Calculated properties

## WC-type NbN (P-6m2)
DFT-r2SCAN results
specific heat (300 K): 0.346 J/g·K
electronic specific heat C_el: 0.2 J/(mol K)

## Sc3Pd2 (P4/mmm)
DFT-r2SCAN results
energy above the convex hull: 49 meV per atom
cohesive energy of the solid: 4.77 eV atom⁻¹
Fermi-level density of states: 0.66 per eV per atom
bare Sommerfeld coefficient: 7.80 mJ/(mol K²)
density: 5.96 g/cm^3

## orthorhombic Sc7Rh2S2 (Imm2)
DFT-r2SCAN results
energy above the convex hull: 20 meV per atom
cohesive energy of the solid: 5.25 eV atom⁻¹
Fermi-level density of states: 0.63 per eV per atom
bare Sommerfeld coefficient: 16.4 mJ/(mol K²)
density: 4.58 g/cm^3

## Zr3TiIn (Cmcm)
DFT-r2SCAN results
energy above the convex hull: 73 meV per atom
cohesive energy of the solid: 5.00 eV atom⁻¹
Fermi-level density of states: 0.95 per eV per atom
bare Sommerfeld coefficient: 11.20 mJ/(mol K²)
density: 6.69 g/cm^3

## Pd6CuAl5 (Immm)
DFT-r2SCAN results
energy above the convex hull: 23 meV per atom
cohesive energy of the solid: 4.68 eV atom⁻¹
Fermi-level density of states: 0.34 per eV per atom
bare Sommerfeld coefficient: 9.7 mJ/(mol K²)
density: 8.27 g/cm^3

## orthorhombic TaNbW2 (Imm2)
PBEsol+DMFT results
Sommerfeld parameter γ: 5.776 mJ/(mol K²)

## Ti2Au (I4/mmm), (001) surface, 5.6 Å film
PBEsol+DMFT results
Sommerfeld parameter γ: 36.39 mJ/(mol K²)

## Hf5CoRh4 (P4/mmm)
DFT-r2SCAN results
energy above the convex hull: 50 meV per atom
cohesive energy of the solid: 6.62 eV atom⁻¹
Fermi-level density of states: 0.66 per eV per atom
bare Sommerfeld coefficient: 15.5 mJ/(mol K²)
density: 13.32 g/cm^3
formation energy with SOC: -0.796 eV atom⁻¹

## monoclinic RhCo6 (C2/m)
PBEsol+DMFT results
Sommerfeld parameter γ: 79.31 mJ/(mol K²)

## tetragonal Co2RuAl3 (P4/mmm)
DFT-r2SCAN results
energy above the convex hull: 20 meV per atom
cohesive energy of the solid: 5.01 eV atom⁻¹
Fermi-level density of states: 0.29 per eV per atom
bare Sommerfeld coefficient: 4.08 mJ/(mol K²)
density: 6.87 g/cm^3

## orthorhombic Pd6AgAl2 (Fmmm)
PBEsol+DMFT results
Sommerfeld parameter γ: 6.147 mJ/(mol K²)

## orthorhombic LuCd3 (Cmcm)
DFT-r2SCAN results
energy above the convex hull: 0.0 meV per atom
cohesive energy of the solid: 2.14 eV atom⁻¹
Fermi-level density of states: 0.38 per eV per atom
bare Sommerfeld coefficient: 3.56 mJ/(mol K²)
density: 9.47 g/cm^3

## orthorhombic K2NaAlP2 (Ibam)
r2SCAN+rVV10 results
molar heat capacity at constant volume at 50 K: 37.8 J/(mol K)
molar heat capacity at constant volume at 100 K: 85.8 J/(mol K)
molar heat capacity at constant volume at 200 K: 125.4 J/(mol K)
molar heat capacity at constant volume at 298 K: 137.4 J/(mol K)
molar heat capacity at constant volume at 600 K: 146.4 J/(mol K)
molar heat capacity at constant volume at 1000 K: 148.2 J/(mol K)

## holmium gallium garnet (Ho3Ga5O12)
DFT-r2SCAN results
molar heat capacity at constant volume at 50 K: 52 J/(mol K)
molar heat capacity at constant volume at 100 K: 152 J/(mol K)
molar heat capacity at constant volume at 200 K: 300 J/(mol K)
molar heat capacity at constant volume at 298 K: 380 J/(mol K)
molar heat capacity at constant volume at 600 K: 462 J/(mol K)
molar heat capacity at constant volume at 1000 K: 484 J/(mol K)

## monoclinic Pd2InTe (P2_1/c)
DFT-r2SCAN results
energy above the convex hull: 9 meV per atom
cohesive energy of the solid: 3.70 eV atom⁻¹
Fermi-level density of states: 0.28 per eV per atom
bare Sommerfeld coefficient: 2.68 mJ/(mol K²)
density: 9.01 g/cm^3
formation energy with SOC: -0.478 eV atom⁻¹

## hexagonal TiWInC (P6_3mc)
PBEsol+DMFT results
Sommerfeld parameter γ: 3.796 mJ/(mol K²)

## CsCr2SnO8 (C2/m)
r2SCAN+U results
energy above the convex hull: 79 meV per atom
Fermi-level density of states: 0.24 per eV per atom
bare Sommerfeld coefficient: 6.8 mJ/(mol K²)
density: 3.83 g/cm^3
formation energy with SOC: -1.842 eV atom⁻¹

## monoclinic Ag2TeO5 (Cc)
DFT-r2SCAN results
molar heat capacity at constant volume at 50 K: 37.6 J/(mol K)
molar heat capacity at constant volume at 100 K: 75.2 J/(mol K)
molar heat capacity at constant volume at 200 K: 127.2 J/(mol K)
molar heat capacity at constant volume at 298 K: 156.0 J/(mol K)
molar heat capacity at constant volume at 600 K: 185.6 J/(mol K)
molar heat capacity at constant volume at 1000 K: 194.4 J/(mol K)

## tetragonal SrNi2P2 (I4/mmm)
PBEsol+DMFT results
Sommerfeld parameter γ: 8.100 mJ/(mol K²)

## (001)-oriented orthorhombic Ir6NiGa5 surface (Immm), 6.4 Å thick layer
PBEsol+DMFT results
Sommerfeld parameter γ: 19.96 mJ/(mol K²)

## tetragonal RuTi2 (I4/mmm)
DFT-r2SCAN results
entropy S at T = 298.15 K: 82.53 J/(mol K)

## hexagonal CeMgPt (P-62m)
DFT-r2SCAN results
energy above the convex hull: 0.0 meV per atom
cohesive energy of the solid: 4.70 eV atom⁻¹
Fermi-level density of states: 1.15 per eV per atom
bare Sommerfeld coefficient: 8.16 mJ/(mol K²)
density: 8.75 g/cm^3
formation energy with SOC: -0.896 eV atom⁻¹

## (0001)-oriented rhombohedral Ti2VMo2 surface (R-3m), 4.5 Å thick layer
PBEsol+DMFT results
Sommerfeld parameter γ: 14.105 mJ/(mol K²)

## tetragonal Sr2TiPt4Ge3 (P-4m2)
DFT-r2SCAN results
energy above the convex hull: 90 meV per atom
cohesive energy of the solid: 5.13 eV atom⁻¹
Fermi-level density of states: 0.46 per eV per atom
bare Sommerfeld coefficient: 10.8 mJ/(mol K²)
density: 10.27 g/cm^3
formation energy with SOC: -0.853 eV atom⁻¹

## triclinic Ag5Cl7 (P-1)
r2SCAN+rVV10 results
energy above the convex hull: 5 meV per atom
cohesive energy of the solid: 2.73 eV atom⁻¹
Fermi-level density of states: 0.31 per eV per atom
bare Sommerfeld coefficient: 8.8 mJ/(mol K²)
density: 5.06 g/cm^3

## Gd3MnI3 (P21/m)
r2SCAN+rVV10 results
energy above the convex hull: 0.0 meV per atom
cohesive energy of the solid: 3.98 eV atom⁻¹
Fermi-level density of states: 0.29 per eV per atom
bare Sommerfeld coefficient: 4.83 mJ/(mol K²)
density: 6.61 g/cm^3
formation energy with SOC: -1.017 eV atom⁻¹

## NaBaP (P-62m), element: Ba
r2SCAN+rVV10, harmonic, at constant volume results
constant-volume heat capacity at 298 K (r2SCAN, harmonic approximation): 71.7 J/(mol K)

## Co4PdCu (P-6)
PBEsol+DMFT results
Sommerfeld parameter γ: 166.14 mJ/(mol K²)

## orthorhombic Mn3B4 (Immm), pressure: 8 GPa
PBEsol+DMFT results
Sommerfeld parameter γ: 86.45 mJ/(mol K²)

## cubic Cr3Si (Fm-3m)
PBEsol+DMFT results
Sommerfeld parameter γ: 16.528 mJ/(mol K²)

## tetragonal Cs3ZnH5 (I4/mcm)
DFT-r2SCAN results
molar heat capacity at constant volume at 50 K: 78.3 J/(mol K)
molar heat capacity at constant volume at 100 K: 99.0 J/(mol K)
molar heat capacity at constant volume at 200 K: 128.7 J/(mol K)
molar heat capacity at constant volume at 298 K: 152.1 J/(mol K)
molar heat capacity at constant volume at 600 K: 190.8 J/(mol K)
molar heat capacity at constant volume at 1000 K: 209.7 J/(mol K)

## orthorhombic VCrCoPt (Pmmm)
DFT-r2SCAN results
energy above the convex hull: 115 meV per atom
cohesive energy of the solid: 4.87 eV atom⁻¹
Fermi-level density of states: 0.89 per eV per atom
bare Sommerfeld coefficient: 8.36 mJ/(mol K²)
density: 11.09 g/cm^3
formation energy with SOC: -0.224 eV atom⁻¹